Calculated properties

orthorhombic Ni6Cu3Ga2Si (Immm, No. 71)
functional: r2SCAN
density: 8.84 g/cc
formation energy ΔEcp relative to the most competing phases: 9 meV atom⁻¹
atomisation energy per atom: 4.46 eV/atom
DOS(EF): 0.33 per eV per atom

monoclinic Y4AlTeSe2 (P2/m, No. 10)
functional: r²SCAN+rVV10
CIELAB lightness L*: 67
CIELAB a*: 2
yellowness (b*): 7
C*ab: 7

monoclinic BaN2(20-3) surface (C2/c, No. 15)
functional: PBEsol
surface energy per unit area: 0.58 J m⁻²

Sr2Ti2As2OF2 (I4/mmm)
functional: r2SCAN
shear modulus of elasticity: 49 GPa
elastic modulus: 122 GPa